DFT results

With hybrid DFT (HSE06), we obtain for ordered Sr0.5Ca0.5Br (space group R-3m) (ε_[1-100] = +1.5%, uniaxial) a lowest optical phonon at the zone centre (negative if imaginary) of 26.37 cm⁻¹. With DFT (r2SCAN), we obtain for Y3Mg3Ir2Cu (space group P-62m) a nearest neighbours (Mg–Cu) of 2.68 Å, a nearest neighbours (Mg–Ir) of 2.82 Å and a nearest neighbours (Y–Ir) of 2.97 Å. Calculations on a complex of Ca replacing Ga and F replacing N in alpha-GaN with hybrid DFT (HSE06) yield a binding energy (positive if they attract) (Fermi level at the valence band's top) of 1.40 eV, a binding energy (positive if they attract) (Fermi level at mid-gap) of 1.91 eV, a binding energy (positive if they attract) (Fermi level at the conduction band's bottom) of 1.05 eV and a binding energy (positive if they attract) (between neutral defects) of 3.59 eV. Calculations on NaMoIn2F6 (space group Fm-3m) with DFT (r2SCAN) yield a magnetic moment of 0.3 μB per atom. With hybrid DFT (HSE06), we obtain for BaLuLiTe3 (space group P21/m) a mean distance from the Lu site to its 6 nearest neighbours of 3.055 Å. Calculations on Ca(NH3)2Cl2 (space group Imma) with r2SCAN+rVV10 yield a calculated least direct gap of 5.53 eV. With DFT (r2SCAN), we obtain for Y3Ag4Ge2Si2 (space group Immm) a states at the Fermi level per eV per atom of its element (Y 4d) of 0.35, a states at the Fermi level per eV per atom of its element (Ag 4d) of 0.054, a states at the Fermi level per eV per atom of its element (Ge 4s) of 0.007, a states at the Fermi level per eV per atom of its element (Ge 4p) of 0.096 and a states at the Fermi level per eV per atom of its element (Si 3p) of 0.26. With r2SCAN with HSE06 band edges, we obtain for the Re/ZnSe (110) interface (remark: this method failed a lab check: a barrier's change between two contacts on one III–V crystal; this method failed a lab check: a barrier's change between two nitrides or other such compounds on Si or Ge) an electron barrier of 0.34 eV and a hole barrier of 1.96 eV.